When Tl2NpI2Cl4 (space group C2/m, no. 12) is calculated with r2SCAN+rVV10, the hole mass (at 10° from the normal to the ab plane) is 2.0 m_e, the hole mass (at 10° from a) is 7.3 m_e and the hole mass (along b) is 9.2 m_e. We ran r2SCAN+rVV10 on C18H12O14Y2 (space group P-1, no. 2) and found that its hole mass (at 4° from [1−10]) is 21 m_e and its hole mass (at 6° from [11−1]) is 36 m_e. We ran r²SCAN on Cs3Cr2H9 (space group P63/mmc, no. 194) and found that its hole mass (along c) is 46 m_e. When BaBiO(AsO4) (space group C2/m) is calculated with r²SCAN, the hole mass (at 16° from [10−1]) is 1.7 m_e, the hole mass (along b) is 2.0 m_e and the hole mass (at 21° from [101]) is 4.6 m_e.